Within r2SCAN, Ti5Au2Al (space group I4/mmm) is found to have a plasma frequency of 2.90 eV, a rms Fermi velocity of 3.46 ×10⁵ m/s, a resistivity times mean free path of 21.7 ×10⁻¹⁶ Ω m², a lowest plasma frequency of 1.84 eV, a highest plasma frequency of 3.30 eV and a resistivity times mean free path along best axis of 17.3 ×10⁻¹⁶ Ω m².

Within r2SCAN+rVV10, CaIn2Sb (space group P4/mmm) is found to have a plasma frequency of 6.29 eV, a rms Fermi velocity of 10.4 ×10⁵ m/s, a resistivity times mean free path of 13.7 ×10⁻¹⁶ Ω m², a lowest plasma frequency of 6.07 eV, a highest plasma frequency of 6.71 eV and a resistivity times mean free path along best axis of 11.9 ×10⁻¹⁶ Ω m².

Within r2SCAN, Zr5Al (space group P-62m) is found to have a plasma frequency of 2.56 eV, a rms Fermi velocity of 2.86 ×10⁵ m/s, a resistivity times mean free path of 22.1 ×10⁻¹⁶ Ω m², a lowest plasma frequency of 2.41 eV, a highest plasma frequency of 2.85 eV and a resistivity times mean free path along best axis of 19.5 ×10⁻¹⁶ Ω m².

Y2Ir2Zn (space group C2/c) was studied in r2SCAN, where its plasma frequency equals 2.38 eV, its rms Fermi velocity equals 3.34 ×10⁵ m/s, its resistivity times mean free path equals 32.8 ×10⁻¹⁶ Ω m², its lowest plasma frequency equals 2.19 eV, its highest plasma frequency equals 2.60 eV and its resistivity times mean free path along best axis equals 26.9 ×10⁻¹⁶ Ω m².

La3Bi2S (space group P-3m1) was studied in r2SCAN+rVV10, where its plasma frequency equals 2.70 eV, its rms Fermi velocity equals 4.88 ×10⁵ m/s, its resistivity times mean free path equals 33.9 ×10⁻¹⁶ Ω m², its lowest plasma frequency equals 2.08 eV, its highest plasma frequency equals 2.96 eV and its resistivity times mean free path along best axis equals 28.6 ×10⁻¹⁶ Ω m².

Sr2Pt6GeAs (space group C2/m) was studied in r2SCAN, where its plasma frequency equals 3.46 eV, its rms Fermi velocity equals 5.48 ×10⁵ m/s, its resistivity times mean free path equals 24.0 ×10⁻¹⁶ Ω m², its lowest plasma frequency equals 2.82 eV, its highest plasma frequency equals 3.78 eV and its resistivity times mean free path along best axis equals 20.6 ×10⁻¹⁶ Ω m².

Within r2SCAN, LaMgPd2Zn2 (space group P-3m1) is found to have a plasma frequency of 4.64 eV, a rms Fermi velocity of 6.24 ×10⁵ m/s, a resistivity times mean free path of 15.1 ×10⁻¹⁶ Ω m², a lowest plasma frequency of 3.50 eV, a highest plasma frequency of 5.12 eV and a resistivity times mean free path along best axis of 12.6 ×10⁻¹⁶ Ω m².

Cu5ZnGa2 (space group I4/mmm) was studied in r2SCAN, where its plasma frequency equals 8.40 eV, its rms Fermi velocity equals 11.9 ×10⁵ m/s, its resistivity times mean free path equals 8.52 ×10⁻¹⁶ Ω m², its lowest plasma frequency equals 8.21 eV, its highest plasma frequency equals 8.76 eV and its resistivity times mean free path along best axis equals 7.94 ×10⁻¹⁶ Ω m².